When N at the S position in orthorhombic RbCu2VS4 (No. 40) (Wyckoff site 4b, x = 0.25, y = 0.3, z = 0.51) is calculated with r2SCAN with HSE06 band edges, the acceptor ionization energy (-/0) is 0.79 eV and the (-/0) thermodynamic transition level below the conduction band edge is 1.36 eV. We ran r2SCAN with HSE06 band edges on N at the Sb position in half-Heusler TaRuSb (remark: further charges may be stable) and found that its (2-/-) thermodynamic transition level above the valence band edge is 0.85 eV, its (2-/-) thermodynamic transition level below the conduction band edge is 0.44 eV, its (3-/2-) thermodynamic transition level above the valence band edge is 1.03 eV, its (3-/2-) thermodynamic transition level below the conduction band edge is 0.26 eV, its (4-/3-) thermodynamic transition level above the valence band edge is 1.16 eV and its (4-/3-) thermodynamic transition level below the conduction band edge is 0.14 eV. When a vanadium-site vacancy in gurimite (barium orthovanadate) is calculated with HSE06 (remark: further charges may be stable), the (5-/3-) thermodynamic transition level above the valence band edge is 4.23 eV and the (5-/3-) thermodynamic transition level below the conduction band edge is 1.16 eV. When Li on Zn's site in ZnZrNb2O8 (P2) is calculated with HSE06, the acceptor ionization energy (-/0) is 0.79 eV and the (-/0) thermodynamic transition level below the conduction band edge is 4.07 eV. When a S-site vacancy in orthorhombic calcium thiogallate (No. 70) (32h site at (0.0, 0.25, 0.67)) is calculated with r2SCAN with HSE06 band edges (remark: further charges may be stable), the (0/2+) thermodynamic transition level above the valence band edge is 1.67 eV, the (0/2+) thermodynamic transition level below the conduction band edge is 2.28 eV, the acceptor ionization energy (-/0) is 3.03 eV, the (-/0) thermodynamic transition level below the conduction band edge is 0.92 eV, the (2-/-) thermodynamic transition level above the valence band edge is 3.24 eV and the (2-/-) thermodynamic transition level below the conduction band edge is 0.71 eV. When Nb at the Ti position in ilmenite TiSnO3 is calculated with r2SCAN+rVV10 with HSE06 band edges, the acceptor ionization energy (-/0) is 1.35 eV. When N at the S position in olivine-type Mg2SnS4 (4c (0.41, 0.25, 0.3)) is calculated with HSE06, the (-/3+) thermodynamic transition level above the valence band edge is 0.73 eV and the (-/3+) thermodynamic transition level below the conduction band edge is 2.51 eV. When Al at the Si position in monoclinic Ge2SiO6 (No. 15) is calculated with DD-RSH-CAM (remark: further charges may be stable), the acceptor ionization energy (-/0) is 3.52 eV and the (-/0) thermodynamic transition level below the conduction band edge is 5.51 eV. We ran DD-RSH-CAM on a Se-site vacancy in orthorhombic Ca2SiSe4 (No. 62) (crystallographic site 8d, x/a = 0.17, y/b = 0.54, z/c = 0.26) (remark: further charges may be stable) and found that its (+/2+) thermodynamic transition level above the valence band edge is 1.64 eV, its (+/2+) thermodynamic transition level below the conduction band edge is 2.57 eV, its (0/+) thermodynamic transition level above the valence band edge is 1.89 eV and its donor ionization energy (0/+) is 2.32 eV. We ran HSE06 on S at the O position in tetragonal arsenic pentoxide (Wyckoff site 8b, x = 0.02, y = 0.76, z = 0.67) and found that its (0/+) thermodynamic transition level above the valence band edge is 1.07 eV and its donor ionization energy (0/+) is 2.61 eV. When F vacancy in RbHfF5 (Cmce) (site 16g at 0.14 0.21 0.29) is calculated with HSE06, the (0/+) thermodynamic transition level above the valence band edge is 7.73 eV, the donor ionization energy (0/+) is 1.39 eV, the acceptor ionization energy (-/0) is 8.08 eV and the (-/0) thermodynamic transition level below the conduction band edge is 1.03 eV. We ran HSE06 on a Cd-site vacancy in cubic HgCd7Te8 (No. 216) (24g site at (0.0, 0.25, 0.25)) and found that its (0/2+) thermodynamic transition level above the valence band edge is 0.09 eV, its (0/2+) thermodynamic transition level below the conduction band edge is 1.19 eV, its (2-/0) thermodynamic transition level above the valence band edge is 0.56 eV and its (2-/0) thermodynamic transition level below the conduction band edge is 0.71 eV. We ran r2SCAN with HSE06 band edges on Pt on Si's site in diamond cubic Si (Fd-3m) and found that its (0/+) thermodynamic transition level above the valence band edge is 0.36 eV, its donor ionization energy (0/+) is 0.79 eV, its acceptor ionization energy (-/0) is 1.04 eV and its (-/0) thermodynamic transition level below the conduction band edge is 0.10 eV. Measurements on Si (Fd-3m) find a defect level above the valence band of 0.32 eV (for Pt, donor, deep), a defect level below the conduction band of 0.85 eV (for Pt, donor, substitutional), a defect level above the valence band of 0.42 eV (for Pt, acceptor) and a defect level below the conduction band of 0.23 eV (for Pt, acceptor, substitutional). We ran r2SCAN+rVV10 with HSE06 band edges on Sr at the Ag position in tetragonal AgCuZnSnTe4 (No. 82) and found that its (0/+) thermodynamic transition level above the valence band edge is 0.43 eV and its donor ionization energy (0/+) is 0.01 eV. We ran r2SCAN with HSE06 band edges on Mg at the Ga position in trigonal InGa3N4 (No. 156) (1b position, fractional coordinates 1/3, 2/3, 0.26) and found that its acceptor ionization energy (-/0) is 0.13 eV and its (-/0) thermodynamic transition level below the conduction band edge is 1.73 eV. When F at the O position next to Cl at the O position in beta-gallium oxide is calculated with PBE0 (remark: the host may rearrange around Cl_O–F_O(0); at or just beyond a band edge in HSE06), the (0/2+) thermodynamic transition level above the valence band edge is 4.70 eV and the (0/2+) thermodynamic transition level below the conduction band edge is 0.21 eV.